Calculated properties

Cu (111) on Ti-terminated Ti2GaC (0001) (211 MAX type)
functional: r2SCAN+rVV10
W_sep: 4.21 J m⁻²
work of adhesion (capped at twice the metal surface energy): 3.71 J m⁻²
angle of contact: 0 °
equilibrium interfacial distance d_0: 2.24 angstrom